Ba2WO5 in #62 / r²SCAN / Fröhlich coupling constant α for electrons: 5.97 / effective LO phonon energy ħω_LO: 49 meV
BeZnB in #216 / vdW-DF2 / Debye temperature from elastic wave velocities: 592.8 K
C18H18O2S2 in #14 / r2SCAN+rVV10 / average electron effective mass: 5.40 m_e
NbMo2 in #69 / r²SCAN / ε″ (interband, 0.5 eV): 44 / ε″ (interband, 0.75 eV): 38 / ε″ (interband, 1 eV): 35 / ε″ (interband, 1.25 eV): 37 / ε″ (interband, 1.5 eV): 32 / ε″ (interband, 2 eV): 27
NiSi2 in Pnnm / HSE / ΔH_f: -0.22 eV per atom; vs measured: NiSi2 (Fm-3m): formation enthalpy -86.5 kJ/mol (298 K)
CaCu2O4 in #141 / r²SCAN (remark: has imaginary modes; without LO-TO splitting) / highest Γ-point phonon frequency: 679 cm-1
SnHPO4 in P21/c, O vacancy, site 4e at 0.49 0.08 0.77 / r2SCAN+rVV10 with HSE06 band edges (remark: further charges may be stable) / (+2/0) charge transition level above the VBM: 1.27 eV / (+2/0) charge transition level below the CBM: 3.18 eV
GdVO3 in #2 / r2SCAN+U / energy above the convex hull: 163 meV/atom / ρ_calc: 6.78 g/cm3; vs measured: GdVO3 (perovskite, Pnma): density 7.41 g/cm³ (from unit-cell volume)
MnRhTiS4 in #8 / r²SCAN / bare plasma frequency ω_pl: 1.57 eV / RMS Fermi velocity: 2.55 ×10⁵ m/s / interconnect figure of merit ρλ: 55.3 ×10⁻¹⁶ Ω m² / minimum unscreened plasma frequency: 0.87 eV / largest principal plasma frequency: 2.05 eV / product of resistivity and electron mean free path along the most favourable axis: 32.0 ×10⁻¹⁶ Ω m²
MnPd2O6 in #162 / r2SCAN+rVV10 / F_vib including zero-point energy at 50 K: 79 meV/atom / F_vib including zero-point energy at 100 K: 78 meV/atom / F_vib including zero-point energy at 200 K: 72 meV/atom / F_vib including zero-point energy at 298 K: 61 meV/atom / F_vib including zero-point energy at 600 K: -9 meV/atom / F_vib including zero-point energy at 1000 K: -155 meV/atom
NiF3 (nickel trifluoride) in #12 / r2SCAN+U+rVV10 / average electron effective mass: 4.80 m_e
Ba6Er2Ga4O15 in #13 / r²SCAN (remark: 4f levels left out) / energy above the convex hull: 0.0 meV/atom / ρ_calc: 6.41 g/cm3
Sr(N3)F in #11 / r²SCAN / band gap pressure coefficient: -0.4 meV/GPa / computed band gap volume deformation potential: 0.01 eV / computed derivative of the smallest direct gap with respect to ln V: -0.05 eV / bulk modulus −V(∂P/∂V): 30.6 GPa
Hf2(CN2)N2 in #164, Nb-for-Hf substitution (Nb_Hf) / HSE / (+1/0) charge transition level above the VBM: 2.69 eV / donor ionization energy (+1/0): 0.85 eV / acceptor ionization energy (0/-1): 2.99 eV / (0/-1) charge transition level below the CBM: 0.55 eV
Sc3InN2 in #194 / r²SCAN / rms atomic displacement of scandium per Cartesian direction at 0 K: 0.040 Å / rms atomic displacement of indium per Cartesian direction at 0 K: 0.039 Å / rms atomic displacement of nitrogen per Cartesian direction at 0 K: 0.053 Å
ZnIn2SnO6 in #146, at 300 kelvin / r²SCAN / κ_L along a: 7.1 W/m·K / κ_ph ∥ b: 7.1 W/m·K / c-axis lattice thermal conductivity: 6.8 W/m·K